Task: estimate the r²SCAN result for orthorhombic CsLaTe$_3$Zn (space group Cmcm).
Answer: unit cell volume 953.8 Å³ and number of formula units Z 4

Task: estimate the r²SCAN result for monoclinic Hf$_3$NV (space group C2/m).
Answer: cell volume V (Z = 4) 339.2 Å³ and volume per atom 16.96 Å³

Q: What does PBE+D3 give for α-quartz silica?
A: The unit cell volume is 109.2 Å³, the number of atoms in the cell is 9 and the volume per atom is 12.13 Å³.

Q: What does GGA-PBEsol give for Pb2NaCuS2F2 (space group P-4m2)?
A: The unit cell volume (8 atoms) is 142.7 Å³.